{"compound": "Sr2ZnAl", "space_group": "R3m, #160", "method": "r2SCAN+rVV10", "reflectivity at 450 nm [%]": 50, "reflectivity at 550 nm [%]": 60, "reflectivity at 633 nm [%]": 66, "reflectivity at 650 nm [%]": 66}
{"compound": "Nb5Cu4Si4", "space_group": "I4/m, #87", "method": "r²SCAN", "reflectivity at 450 nm [%]": 48, "reflectivity at 550 nm [%]": 50, "reflectivity at 633 nm [%]": 52, "reflectivity at 650 nm [%]": 52}
{"compound": "AgSb4Se7", "space_group": "P-3m1, #164", "method": "r2SCAN+rVV10", "reflectivity at 450 nm [%]": 57, "reflectivity at 550 nm [%]": 55, "reflectivity at 633 nm [%]": 49, "reflectivity at 650 nm [%]": 49}
{"compound": "Mg5Pd2ZnIn2", "space_group": "P4/mbm, #127", "method": "r²SCAN", "reflectivity at 450 nm [%]": 78, "reflectivity at 550 nm [%]": 80, "reflectivity at 633 nm [%]": 82, "reflectivity at 650 nm [%]": 82}
{"compound": "LiAuAl", "space_group": "P6_3/mmc, #194", "method": "r²SCAN", "reflectivity at 450 nm [%]": 63, "reflectivity at 550 nm [%]": 77, "reflectivity at 633 nm [%]": 79, "reflectivity at 650 nm [%]": 80}
{"compound": "CaRhAuSi2", "space_group": "I-4m2, #119", "method": "r²SCAN", "reflectivity at 450 nm [%]": 37, "reflectivity at 550 nm [%]": 48, "reflectivity at 633 nm [%]": 59, "reflectivity at 650 nm [%]": 60}
{"compound": "Zr2CoH5", "space_group": "P4/ncc", "method": "r²SCAN", "reflectivity at 450 nm [%]": 45, "reflectivity at 550 nm [%]": 51, "reflectivity at 633 nm [%]": 48, "reflectivity at 650 nm [%]": 48}
{"compound": "Mn2Rh2O7", "space_group": "Fd-3m", "method": "r2SCAN+U", "reflectivity at 450 nm [%]": 13, "reflectivity at 550 nm [%]": 18, "reflectivity at 633 nm [%]": 35, "reflectivity at 650 nm [%]": 36}